Computed values

Formula, Space group, Functional, Result
Nb2SeS3, R-3m, r2SCAN+rVV10, imaginary dielectric function ε2 (interband only) at 3 eV 3.0; imaginary dielectric function ε2 (interband only) at 5 eV 11
MgGa3Al2, Cmmm, r2SCAN, imaginary dielectric function ε2 (interband only) at 0.5 eV 150; imaginary dielectric function ε2 (interband only) at 0.75 eV 72; imaginary dielectric function ε2 (interband only) at 1 eV 61; imaginary dielectric function ε2 (interband only) at 1.25 eV 51; imaginary dielectric function ε2 (interband only) at 1.5 eV 37; imaginary dielectric function ε2 (interband only) at 2 eV 29
Hf4SnC2S, P-6m2, r2SCAN, imaginary dielectric function ε2 (interband only) at 0.5 eV 37; imaginary dielectric function ε2 (interband only) at 0.75 eV 28; imaginary dielectric function ε2 (interband only) at 1 eV 30; imaginary dielectric function ε2 (interband only) at 1.25 eV 28; imaginary dielectric function ε2 (interband only) at 1.5 eV 24; imaginary dielectric function ε2 (interband only) at 2 eV 15
Nb3V3Ir2, R32, r2SCAN, imaginary dielectric function ε2 (interband only) at 0.5 eV 79; imaginary dielectric function ε2 (interband only) at 0.75 eV 87; imaginary dielectric function ε2 (interband only) at 1 eV 57; imaginary dielectric function ε2 (interband only) at 1.25 eV 45; imaginary dielectric function ε2 (interband only) at 1.5 eV 49; imaginary dielectric function ε2 (interband only) at 2 eV 40
ZrNiZn, P-62m, r2SCAN, imaginary dielectric function ε2 (interband only) at 3 eV 14; imaginary dielectric function ε2 (interband only) at 5 eV 6.7
La2ScHfAs4, P2/m, r2SCAN, imaginary dielectric function ε2 (interband only) at 0.5 eV 2.4; imaginary dielectric function ε2 (interband only) at 0.75 eV 0.65; imaginary dielectric function ε2 (interband only) at 1 eV 0.84; imaginary dielectric function ε2 (interband only) at 1.25 eV 6.0; imaginary dielectric function ε2 (interband only) at 1.5 eV 6.8; imaginary dielectric function ε2 (interband only) at 2 eV 11
CuGe2SiAs4, Fmm2, r2SCAN, imaginary dielectric function ε2 (interband only) at 0.5 eV 5.3; imaginary dielectric function ε2 (interband only) at 0.75 eV 3.4; imaginary dielectric function ε2 (interband only) at 1 eV 5.7; imaginary dielectric function ε2 (interband only) at 1.25 eV 7.6; imaginary dielectric function ε2 (interband only) at 1.5 eV 7.3; imaginary dielectric function ε2 (interband only) at 2 eV 9.8
CaMgPtGa2, Imm2, r2SCAN, imaginary dielectric function ε2 (interband only) at 0.5 eV 62; imaginary dielectric function ε2 (interband only) at 0.75 eV 30; imaginary dielectric function ε2 (interband only) at 1 eV 19; imaginary dielectric function ε2 (interband only) at 1.25 eV 20; imaginary dielectric function ε2 (interband only) at 1.5 eV 21; imaginary dielectric function ε2 (interband only) at 2 eV 15
K2Ga2Sn, I4/mmm, r2SCAN, imaginary dielectric function ε2 (interband only) at 0.5 eV 27; imaginary dielectric function ε2 (interband only) at 0.75 eV 20; imaginary dielectric function ε2 (interband only) at 1 eV 16; imaginary dielectric function ε2 (interband only) at 1.25 eV 7.4; imaginary dielectric function ε2 (interband only) at 1.5 eV 7.8; imaginary dielectric function ε2 (interband only) at 2 eV 21
Sc6BSe5, C2/m, r2SCAN, imaginary dielectric function ε2 (interband only) at 3 eV 4.3; imaginary dielectric function ε2 (interband only) at 5 eV 7.6
Eu2AsI, R-3m, r2SCAN+rVV10, imaginary dielectric function ε2 (interband only) at 0.5 eV 13; imaginary dielectric function ε2 (interband only) at 0.75 eV 8.2; imaginary dielectric function ε2 (interband only) at 1 eV 5.1; imaginary dielectric function ε2 (interband only) at 1.25 eV 3.0; imaginary dielectric function ε2 (interband only) at 1.5 eV 1.9; imaginary dielectric function ε2 (interband only) at 2 eV 3.0
SrRuRhGe2, I-4m2, r2SCAN, imaginary dielectric function ε2 (interband only) at 0.5 eV 18; imaginary dielectric function ε2 (interband only) at 0.75 eV 12; imaginary dielectric function ε2 (interband only) at 1 eV 15; imaginary dielectric function ε2 (interband only) at 1.25 eV 17; imaginary dielectric function ε2 (interband only) at 1.5 eV 19; imaginary dielectric function ε2 (interband only) at 2 eV 15
PdCu3Al2, C2/m, r2SCAN, imaginary dielectric function ε2 (interband only) at 0.5 eV 90; imaginary dielectric function ε2 (interband only) at 0.75 eV 48; imaginary dielectric function ε2 (interband only) at 1 eV 25; imaginary dielectric function ε2 (interband only) at 1.25 eV 12; imaginary dielectric function ε2 (interband only) at 1.5 eV 9.3; imaginary dielectric function ε2 (interband only) at 2 eV 8.3
Ni5GeP, P4/mmm, r2SCAN, imaginary dielectric function ε2 (interband only) at 0.5 eV 46; imaginary dielectric function ε2 (interband only) at 0.75 eV 39; imaginary dielectric function ε2 (interband only) at 1 eV 54; imaginary dielectric function ε2 (interband only) at 1.25 eV 46; imaginary dielectric function ε2 (interband only) at 1.5 eV 36; imaginary dielectric function ε2 (interband only) at 2 eV 18
Tb3Pd7P4, C2/m, r2SCAN, imaginary dielectric function ε2 (interband only) at 0.5 eV 45; imaginary dielectric function ε2 (interband only) at 0.75 eV 29; imaginary dielectric function ε2 (interband only) at 1 eV 24; imaginary dielectric function ε2 (interband only) at 1.25 eV 22; imaginary dielectric function ε2 (interband only) at 1.5 eV 18; imaginary dielectric function ε2 (interband only) at 2 eV 14
BaNi3Sb2, C2/m, r2SCAN, imaginary dielectric function ε2 (interband only) at 3 eV 7.8; imaginary dielectric function ε2 (interband only) at 5 eV 7.4